Computed values

We ran r²SCAN on Na4FeO4 (sodium ferrate(IV)) (space group P-1) and found that its electron mass (at 35° from the normal to the bc plane) is 3.6 m_e and its electron mass (at 45° from the normal to the ab plane) is 37 m_e. We ran HSE06 on HfPd3 (space group Pm-3m) (remark: without LO-TO splitting) and found that its highest zone-center phonon is 202 cm⁻¹.